Calculated properties

orthorhombic La₂AlSi₂ (space group Immm)
functional: r2SCAN
ρ_calc: 5.082 g/cm3
mean nearest-neighbor separation: 2.781 Å
a: 4.258 Å
unit-cell parameter b: 5.810 Å
c lattice constant: 9.536 Å
average distance from the Al site to its 4 nearest neighbors: 2.718 Å

Co₆₁Hf₉Fe₅B₂₅ glass (at.%)
functional: r2SCAN
remark: a learned potential made the glass
volumetric mass density: 9.220 g/cm3
ΔEf: -0.087 eV atom⁻¹

tetragonal W₂SO₅ (space group P4mm)
functional: r2SCAN
ρ_calc: 5.525 g/cm3
mean nearest-neighbor separation: 1.870 Å
a: 5.186 Å
c lattice constant: 5.362 Å
mean O NN distance: 1.852 Å
mean S NN distance: 2.114 Å

triclinic Au₂SbSe₃ (space group P1̄), non-spin-polarized
functional: r²SCAN+rVV10
ρ_calc: 7.88 g/cm3
cohesive energy: 3.20 eV atom⁻¹

cubic TiW₃ (space group Fm3̄m)
functional: PBEsol
ρ_calc: 16.05 g/cm3
energy above the lowest-energy combination of other phases: 24 meV/atom
density of states at the Fermi level: 0.79 per eV per atom

monoclinic Mg₂VN₃ (space group C2/c)
functional: r2SCAN
ρ_calc: 3.520 g/cm3
mean nearest-neighbor separation: 1.903 Å
a: 9.305 Å
unit-cell parameter b: 5.967 Å
c lattice constant: 5.461 Å
β (conventional cell): 118.2 degrees

triclinic KAsO₃ (space group P1̄)
functional: r2SCAN
ρ_calc: 3.06 g/cm3
energy above the lowest-energy combination of other phases: -20 meV/atom
cohesive energy: 4.12 eV atom⁻¹

amorphous Si82B18 oxide
functional: r²SCAN+rVV10
remark: a learned potential made the glass
volumetric mass density: 2.126 g/cm3
Young's modulus (Y): 55.777 GPa
average number of nearest neighbors per cation: 3.814
mean nearest-neighbour bond distance: 1.583 Å
ΔEf: -2.897 eV atom⁻¹

Mo₅₀Co₃₀Ni₂₀ glass
functional: r2SCAN
remark: a learned potential made the glass
volumetric mass density: 9.698 g/cm3
mean coordination number: 12.523
mean nearest-neighbour bond distance: 2.677 Å
ΔEf: 0.221 eV atom⁻¹

cubic V₆IrCo (space group Pm3̄)
functional: r2SCAN
ρ_calc: 8.945 g/cm3
mean nearest-neighbor separation: 2.386 Å
a: 4.693 Å
average distance from the Co site to its 12 nearest neighbors: 2.615 Å

Mg5Pb2 (space group Ibam)
functional: r2SCAN
ρ_calc: 5.26 g/cm3
energy above the lowest-energy combination of other phases: 71 meV/atom
cohesive energy: 2.10 eV atom⁻¹
density of states at the Fermi level: 0.34 per eV per atom

rhombohedral Cd₂In₈SnSe₃S₁₃ (space group R3m)
functional: r²SCAN+rVV10
ρ_calc: 4.98 g/cm3
energy above the lowest-energy combination of other phases: 10 meV/atom
cohesive energy: 3.54 eV atom⁻¹

CaCd2Zn2Te5 (space group R3m)
functional: HSE06
ρ_calc: 5.002 g/cm3
mean nearest-neighbor separation: 2.756 Å
a: 4.552 Å
c lattice constant: 57.36 Å
average distance from the Ca site to its 4 nearest neighbors: 3.008 Å

cubic HfO₂ (space group Fm3̄m)
functional: r²SCAN+rVV10
ρ_calc: 10.88 g/cm3
energy above the lowest-energy combination of other phases: 71 meV/atom
cohesive energy: 7.92 eV atom⁻¹
experimental value: density 10.43 g/cm³ (cubic); HfO2 (monoclinic, P21/c): cohesive energy 7.81 eV per atom (atomization enthalpy at 298 K, thermochemical cycle)

LuBi3O6 (space group R-3)
functional: r2SCAN
ρ_calc: 8.83 g/cm3
energy above the lowest-energy combination of other phases: 67 meV/atom
cohesive energy: 4.68 eV atom⁻¹

monoclinic Ba₂MoSnAs₄ (space group Cm)
functional: r2SCAN
ρ_calc: 5.38 g/cm3
cohesive energy: 3.71 eV atom⁻¹